Computed values

| formula | symmetry | case | method | remark | result |
|---|---|---|---|---|---|
| In3AlSe6 (indium aluminum selenide) | R3 | (0001) in-plane biaxial strain of -1.5% | rev-vdW-DF2 | - | electronic density of states near the Fermi level (within about 0.2 eV) 0.111 states/eV per atom |
| LaAu4Sb (lanthanum gold antimonide) | F-43m | - | LDA (VWN) | doubtful: the average over energy may be far from the value at the Fermi level itself, and can even change the other way | electronic density of states near the Fermi level (within about 0.2 eV) 0.284 states/eV per atom |
| Sc5PSe4 | I4/m | at 8 gigapascals | SG4 | - | electronic density of states near the Fermi level (within about 0.2 eV) 0.458 states/eV per atom |
| Ni3In | P63/mmc | - | N12 | - | electronic density of states near the Fermi level (within about 0.2 eV) 1.240 states/eV per atom; spin polarisation of the electronic states near the Fermi level -25.02 %; maximum local spin moment 0.112 μB |
| PtAuSe2 (platinum gold selenide) | P2/m | - | DFT (LDA) | - | electronic density of states near the Fermi level (within about 0.2 eV) 0.272 states/eV per atom |
| TiV2 | P63/mmc | (10-10) surface, 4.3 Å film | DFT-r2SCAN | - | electronic density of states near the Fermi level (within about 0.2 eV) 1.301 states/eV per atom |
| Sc2SbP | P63/mmc | - | DFT-PBEsol | - | electronic density of states near the Fermi level (within about 0.2 eV) 0.458 states/eV per atom; Voigt–Reuss–Hill shear modulus 36.93 GPa; E_VRH 96.68 GPa; c11 107.2 GPa; c12 55.01 GPa; c13 82.07 GPa |
| Au2GaSn2 intermetallic | Cmc21 | uniaxial [010] strain of -1.2% | DFT-r2SCAN | - | electronic density of states near the Fermi level (within about 0.2 eV) 0.245 states/eV per atom; energy relative to the unstrained structure 0.685 meV atom⁻¹; applied uniaxial stress (σ > 0 for tension) -0.816 GPa |
| Pt2AgAu5 intermetallic | I4/mmm | - | TM | - | electronic density of states near the Fermi level (within about 0.2 eV) 0.416 states/eV per atom |
| Zr4P2Se3S | Pm | uniaxial [100] strain of -1.5% | r²SCAN+D3(BJ) | doubtful | electronic density of states near the Fermi level (within about 0.2 eV) 0.332 states/eV per atom |
| L12 PtPd3 | Pm-3m | - | BEEF-vdW | - | electronic density of states near the Fermi level (within about 0.2 eV) 2.155 states/eV per atom; Fermi velocity averaged over the Fermi surface 2.425 10⁵ m/s; Drude plasma energy ħω_p averaged over directions 6.531 eV; direction-averaged resistivity scaling figure of merit (ρ0λ) 4.614 10⁻¹⁶ Ω m² |
| Zr3NbN3 | Cmcm | (001) surface, 6.9 Å film | r²SCAN+SOC | - | electronic density of states near the Fermi level (within about 0.2 eV) 0.543 states/eV per atom |
| hcp rubidium | - | - | BEEF-vdW | - | electronic density of states near the Fermi level (within about 0.2 eV) 0.901 states/eV per atom; Fermi velocity averaged over the Fermi surface 7.162 10⁵ m/s; ΔE vs. BCC 2.40 meV atom⁻¹ |
| Ba4Mg3Ag intermetallic | P4/mmm | (110) surface plane, 14.8 Å thick | HISS | - | electronic density of states near the Fermi level (within about 0.2 eV) 0.808 states/eV per atom |
| Mg2CoSn intermetallic | P63/mmc | (0001) in-plane biaxial strain of +1% | TPSS | - | electronic density of states near the Fermi level (within about 0.2 eV) 0.607 states/eV per atom |
| Ti4WC4N | R-3m | - | TM | - | electronic density of states near the Fermi level (within about 0.2 eV) 0.338 states/eV per atom |